Calculated properties

crystal  measured  method  remark  result
tetragonal CdSiAs2(110)/tetragonal CdGeAs2(110) heterojunction  -  HSE  not checked against measurements  valence band offset ΔE_v (positive if lower in CdGeAs2) -0.25 eV; conduction band offset ΔE_c (positive if lower in CdGeAs2) 0.76 eV
R-3m KLuS2(0001) on P4/nmm NdOBr(001)  -  r2SCAN+rVV10 with HSE06 band edges  4f levels left out  valence band offset ΔE_v (positive if lower in NdOBr) 4.80 eV; conduction band offset ΔE_c (positive if lower in NdOBr) 2.58 eV
ferroelectric orthorhombic HfO2(100)/tetragonal Cu2ZnGeS4(001) heterojunction  -  r2SCAN+rVV10 with HSE06 band edges  -  valence band offset ΔE_v (positive if lower in Cu2ZnGeS4) -3.55 eV; conduction band offset ΔE_c (positive if lower in Cu2ZnGeS4) 0.83 eV
tetragonal ZnGa2Te4(100)/cubic PbS(100) heterojunction  -  r2SCAN+rVV10 with HSE06 band edges  -  valence band offset ΔE_v (positive if lower in PbS) -1.29 eV; conduction band offset ΔE_c (positive if lower in PbS) -0.195 eV
I4/mmm Ca4P2O(001) on P3221 SiO2(01-11)  -  r2SCAN+rVV10 with HSE06 band edges  -  valence band offset ΔE_v (positive if lower in SiO2) 4.53 eV
R-3c Ba3W2O9(11-23) on R-3c LaAlO3(11-20)  -  r2SCAN+rVV10 with HSE06 band edges  -  valence band offset ΔE_v (positive if lower in LaAlO3) -0.75 eV; conduction band offset ΔE_c (positive if lower in LaAlO3) -1.07 eV
orthorhombic Ag2BaSnSe4(001)/orthorhombic MgSiN2(010) heterojunction  -  r2SCAN+rVV10 with HSE06 band edges  -  valence band offset ΔE_v (positive if lower in MgSiN2) 1.67 eV; conduction band offset ΔE_c (positive if lower in MgSiN2) -3.04 eV
F-43m CdS(100) on F-43m InP(100), fit 2  the interface of InP with CdS: valence band offset 0.77 eV (InP's edge is the higher, (110) face, crystalline CdS on InP(110), photoemission)  r2SCAN+rVV10 with dielectric-dependent hybrid r2SCAN band edges  -  valence band offset ΔE_v (positive if lower in InP) -0.83 eV
SiC(110) (F-43m)/cubic BaF2(110) heterojunction  -  r2SCAN+rVV10 with HSE06 band edges  -  valence band offset ΔE_v (positive if lower in BaF2) 5.21 eV; conduction band offset ΔE_c (positive if lower in BaF2) -1.41 eV
cubic CaF2(111)/SiO2(101) (P4_12_12) heterojunction  -  r2SCAN+rVV10 with HSE06 band edges  -  valence band offset ΔE_v (positive if lower in SiO2) -0.843 eV; conduction band offset ΔE_c (positive if lower in SiO2) 1.09 eV
trigonal La2O2Se(0001)/SiO2(001) (P4_12_12) heterojunction  -  r2SCAN+rVV10 with HSE06 band edges  -  valence band offset ΔE_v (positive if lower in SiO2) 3.30 eV; conduction band offset ΔE_c (positive if lower in SiO2) -0.993 eV
tetragonal Ca2ZnN2(001)/orthorhombic CaBr2(100) heterojunction  -  r2SCAN+rVV10 with HSE06 band edges  -  valence band offset ΔE_v (positive if lower in CaBr2) 5.00 eV; conduction band offset ΔE_c (positive if lower in CaBr2) 0.714 eV
rhombohedral BaTiO3(11-20)/cubic GaN(110) heterojunction  -  r2SCAN+rVV10 with HSE06 band edges  -  valence band offset ΔE_v (positive if lower in GaN) -2.01 eV; conduction band offset ΔE_c (positive if lower in GaN) -1.35 eV
Fm-3m PbS(110) on Cmcm InVO4(001)  -  r2SCAN+rVV10 with HSE06 band edges  -  valence band offset ΔE_v (positive if lower in InVO4) 3.39 eV
tetragonal Cu2CdSnS4(103)/monoclinic ScAl3N4(010) [wurtzite (11-20)] heterojunction  -  r2SCAN+rVV10 with HSE06 band edges  -  valence band offset ΔE_v (positive if lower in ScAl3N4) 1.44 eV; conduction band offset ΔE_c (positive if lower in ScAl3N4) -2.53 eV
chalcopyrite CuAlTe2(001)/cubic InAs(100) heterojunction, coincidence cell 2  -  r2SCAN+rVV10  not checked against measurements  valence band offset ΔE_v (positive if lower in InAs) 0.59 eV; conduction band offset ΔE_c (positive if lower in InAs) 2.12 eV
cubic GaP(110)/tetragonal Si3Ge(112) [diamond structure (110)] heterojunction  -  r2SCAN+rVV10  not checked against measurements  valence band offset ΔE_v (positive if lower in Si3Ge) -0.60 eV; conduction band offset ΔE_c (positive if lower in Si3Ge) 0.72 eV
ilmenite-type CaSnO3(10-14)/antiperovskite K3OI(100) heterojunction  -  r2SCAN+rVV10 with HSE06 band edges  -  valence band offset ΔE_v (positive if lower in K3OI) -1.81 eV; conduction band offset ΔE_c (positive if lower in K3OI) 0.641 eV
zinc-blende BeTe(110)/tetragonal AlInP2(112) [zincblende (110)] heterojunction, coincidence cell 4  -  r2SCAN+rVV10 with HSE06 band edges  this method missed its lab check  valence band offset ΔE_v (positive if lower in AlInP2) 0.28 eV; conduction band offset ΔE_c (positive if lower in AlInP2) 0.48 eV
F-43m InAs(110) on Pnma GeS(100)  -  r2SCAN+rVV10 with HSE06 band edges  -  valence band offset ΔE_v (positive if lower in GeS) 0.01 eV; conduction band offset ΔE_c (positive if lower in GeS) -1.39 eV
trigonal Ge2Sb2Te5(0001)/monoclinic AlNbO4(001) heterojunction  -  r2SCAN+rVV10 with HSE06 band edges  -  valence band offset ΔE_v (positive if lower in AlNbO4) 3.78 eV; conduction band offset ΔE_c (positive if lower in AlNbO4) -1.01 eV
hexagonal InN(10-10)/tetragonal SrTiN2(001) heterojunction  -  r2SCAN+rVV10 with HSE06 band edges  -  valence band offset ΔE_v (positive if lower in SrTiN2) -0.542 eV; conduction band offset ΔE_c (positive if lower in SrTiN2) -1.77 eV
F-43m ZnS(110) on P-4m2 Ga2AsP(100) [zincblende (110)]  -  r2SCAN+rVV10  not checked against measurements  valence band offset ΔE_v (positive if lower in Ga2AsP) -1.13 eV; conduction band offset ΔE_c (positive if lower in Ga2AsP) 0.19 eV
tetragonal TeO2(110)/trigonal SnSe2(0001) heterojunction  -  r2SCAN+rVV10 with HSE06 band edges  -  valence band offset ΔE_v (positive if lower in SnSe2) 0.171 eV; conduction band offset ΔE_c (positive if lower in SnSe2) 3.03 eV